DFT results

At the r²SCAN level, VP4 on β-Ga2O3(100) shows an interface energy E$_{int}$ of 1.51 J/m^2.
At the r²SCAN with HSE06 band edges level, Hg vacancy in HgBeS2 in I-42d (in the growth that favours it most) (remark: further charges may be stable) shows a defect formation energy of the +4 charge state for E$_F$ at the valence band edge of -0.05 eV, a defect formation energy of the +2 charge state for E$_F$ at the valence band edge of 0.62 eV, a defect formation energy of the 0 charge state for E$_F$ at the valence band edge of 1.94 eV and a defect formation energy of the -2 charge state for E$_F$ at the valence band edge of 3.52 eV.
According to r²SCAN+U+rVV10, C$_6$H$_{12}$CaCoO$_{12}$ in C2/c, No. 15 has a 2p orbital population per O atom (occupied states) of 4.9 and a DOS-weighted average of E − E$_{VBM}$ over occupied O 2p states of -3.83 eV.
According to r²SCAN+rVV10 with HSE06 band edges, a F dopant on a S site (FS) in Ge$_8$Se$_7$S in P$\bar{1}$, No. 2 (at the chemical potential limit most favorable to the defect) has a defect formation energy of the +1 charge state for E$_F$ at the valence band edge of 0.60 eV, a defect formation energy of the 0 charge state for E$_F$ at the valence band edge of 1.80 eV and a defect formation energy of the -1 charge state for E$_F$ at the valence band edge of 2.47 eV.
At the HSE06 level, Ca$_2$PdNiZn in Imm2, No. 44 (-1.5% isotropic strain within the (001) plane) shows a cell volume per atom of 20.3 Å3/atom.
At the r²SCAN+rVV10 level, Na$_2$Cr$_2$VTe$_6$ in C2/m, No. 12 shows a 3d orbital population per Cr atom (occupied states) of 4.9, a mean energy of the filled chromium 3d states measured from the Fermi level of -2.02 eV, a 3d orbital population per V atom (occupied states) of 3.8, a mean energy of the filled vanadium 3d states measured from the Fermi level of -1.44 eV, a 5s orbital population per Te atom (occupied states) of 1.8 and a mean energy of the filled tellurium 5s states measured from the Fermi level of -10.90 eV.
At the r²SCAN + SOC level, Rb$_2$GeBr$_5$Cl in I4mm, No. 107 shows a valence-band Δ$_{SO}$ of 0.30 eV, a spin-splitting energy ΔE (VB) of 0.00 meV, a SOC-induced conduction-band spin splitting of 0.00 meV and a spin-splitting strength α in the conduction band of 0.08 eV Å.
According to HSE06, Pb$_3$CdSTe$_3$ in R3m, No. 160 has a theoretical band gap E$_g$ of 0.93 eV.